Computed values

MgCd3Zr4Zn4 (#107) was studied in SOGGA11, where its unit-cell volume (24 atoms) equals 495.2 Å³ and its volume per atom equals 20.64 Å³.
Cs2FeF4 (#139) was studied in PBEsol, where its unit cell volume (Z = 2) equals 267.1 Å³.
Within PBE0, tetragonal perovskite strontium hafnate is found to have a unit cell volume (20 atoms) of 273.6 Å³ and a volume per atom of 13.68 Å³.
Within PBE, GaAlNSb (#156) is found to have a volume of the unit cell of 78.18 Å³ and a number of atoms in the cell of 4.
Au3Si (P63/mmc) was studied in r²SCAN-L, where its unit cell volume (Z = 2) equals 142.7 Å³ and its volume per atom equals 17.84 Å³.
Mg2LaAg (F-43m) was studied in rev-vdW-DF2, where its cell volume (16 atoms) equals 400.1 Å³.
TiSiCSn (R3m) was studied in r2SCAN, where its conventional cell volume (hexagonal axes, Z = 3) equals 217.1 Å³.
SiGeO4 (#65) was studied in PBEsol, where its cell volume equals 103.4 Å³ and its number of formula units Z equals 2.
Within r2SCAN, CaGeSe2 (#6) is found to have a unit cell volume (4 atoms) of 102.2 Å³.
Within PBEsol, Ga5P3AsSb (#160) is found to have a unit cell volume (hexagonal axes) of 666.0 Å³ and a number of atoms in the cell of 30.
Within PET-OMat-S (machine-learned potential), TiGeSi (#43) is found to have a unit cell volume of 364.1 Å³ and a number of atoms in the cell of 24.
Within r²SCAN+D3(BJ), KLiTe (#129) is found to have a cell volume (Z = 2) of 174.9 Å³.